Calculated properties

| Formula | Space group | Theory | Result |
|---|---|---|---|
| tetragonal Li2MgGeTe4 | I-4 | r2SCAN+rVV10 | conventional cell volume (16 atoms) 494.4 Å³; volume per atom 30.90 Å³ |
| hexagonal KHgSb | P63/mmc | HSEsol | unit cell volume (6 atoms) 203.3 Å³ |